hybrid DFT (HSE06) gives Cs2PdC2 (P-3m1) a calculated band gap Eg of 2.49 eV.
r2SCAN+D4 gives As3S6I (P1, triclinic) a calculated minimum direct band gap of 2.05 eV.
HSE06@PBE gives YAlN2 (P3m1, trigonal) (pressure: 1.5 GPa) a calculated direct band gap of 3.664 eV.
DFT (r2SCAN) gives NbWC (P4/nmm, tetragonal) a calculated band gap Eg of 0.00 eV.
PET-OMAD-S (machine-learned potential) predicts that Al4PAs3 (I-42m, tetragonal) has an E_f of -0.46 eV/atom.
DFT (r2SCAN) predicts that EuPdBi (P63mc, hexagonal) has a maximum on-site magnetic moment of 6.74 Bohr magnetons, a saturation magnetisation μ_0M_s of 0.00 T, an abs((N_↑ − N_↓)/(N_↑ + N_↓)) at EF of 0.0 % and an energy of the lowest non-ferromagnetic order relative to the ferromagnetic state of -20 meV per magnetic atom.
r2SCAN+rVV10 gives GaNbTe (P4/nmm, tetragonal) an E_f of -0.41 eV/atom.
r2SCAN+rVV10 gives KRe2N5 (P31m, trigonal) (non-spin-polarized) an E_f of -0.07 eV/atom.
DFT (r2SCAN) predicts that LaScF6 (Fm-3m, cubic) has a total magnetic moment per atom of 0.00 μ_B/atom.
optB86b-vdW predicts that WTe2 (tungsten(IV) telluride) (P-6m2, hexagonal) has a mass density of 8.66 g/cc and an energy above the convex hull of competing phases of 60 meV per atom. In experiments on WTe2 (Pmn21), the density is 9.43 g/cm³.
PET-MAD-S 1.6 (machine-learned potential) gives MgCdSe2 (R-3m) a κl,avg (300 K) of 2.019 W/(m K), a lattice thermal conductivity κ⊥ (normal to c) at room temperature of 1.990 W/(m K), a lattice thermal conductivity in the c direction at room temperature of 2.077 W/(m K) and an average lattice thermal conductivity of the isotopically pure crystal at room temperature of 2.035 W/(m K).
DFT (r2SCAN) gives ScSiCl (P4/nmm, tetragonal) an E_f of -1.38 eV/atom.